DFT results

Crystal, Space group, Functional, Result
In2SnTeO8, #65, r²SCAN, mean Bader charge on indium atoms 2.05 e; mean Bader charge on tin atoms 2.59 e; mean Bader charge on tellurium atoms 3.45 e; mean Bader charge on oxygen atoms -1.27 e
ZrCuSiAs, #129, r²SCAN, mean Bader charge on zirconium atoms 1.59 e; mean Bader charge on copper atoms 0.12 e; mean Bader charge on silicon atoms -0.63 e; mean Bader charge on arsenic atoms -1.09 e
SmRhGe, #62, r²SCAN, mean Bader charge on samarium atoms 1.50 e; mean Bader charge on rhodium atoms -0.99 e; mean Bader charge on germanium atoms -0.51 e
SrCaTiNbO6, #216, r2SCAN+U, mean Bader charge on strontium atoms 1.63 e; mean Bader charge on calcium atoms 1.65 e; mean Bader charge on titanium atoms 2.25 e; mean Bader charge on niobium atoms 2.66 e; mean Bader charge on oxygen atoms -1.37 e
AgInGa, #216, r²SCAN, mean Bader charge on silver atoms -0.56 e; mean Bader charge on indium atoms 0.43 e; mean Bader charge on gallium atoms 0.13 e
Ta3Cr3N, #227, r²SCAN, mean Bader charge on tantalum atoms 0.90 e; mean Bader charge on chromium atoms -0.28 e; mean Bader charge on nitrogen atoms -1.88 e
PdC8O2N2H10I2, #2, r2SCAN+rVV10, mean Bader charge on nitrogen atoms -1.35 e; mean Bader charge on hydrogen atoms 0.11 e; mean Bader charge on palladium atoms 0.34 e; mean Bader charge on carbon atoms 0.54 e; mean Bader charge on oxygen atoms -1.15 e; mean Bader charge on iodine atoms -0.38 e
AgGaI3Br, #1, r2SCAN+rVV10, mean Bader charge on silver atoms 0.37 e; mean Bader charge on gallium atoms 1.13 e; mean Bader charge on iodine atoms -0.33 e; mean Bader charge on bromine atoms -0.50 e
K2GaP2, P21/c, r2SCAN+rVV10, mean Bader charge on potassium atoms 0.78 e; mean Bader charge on gallium atoms 0.57 e; mean Bader charge on phosphorus atoms -1.07 e
Cs3Mn2O4, #14, r2SCAN+U, mean Bader charge on cesium atoms 0.81 e; mean Bader charge on manganese atoms 1.48 e; mean Bader charge on oxygen atoms -1.35 e
TiMn2Ir3, Cmmm, r²SCAN, mean Bader charge on titanium atoms 1.63 e; mean Bader charge on manganese atoms 0.93 e; mean Bader charge on iridium atoms -1.16 e
Y2NiPd3Ga4, #115, r²SCAN, mean Bader charge on yttrium atoms 1.80 e; mean Bader charge on nickel atoms -0.40 e; mean Bader charge on palladium atoms -1.16 e; mean Bader charge on gallium atoms 0.07 e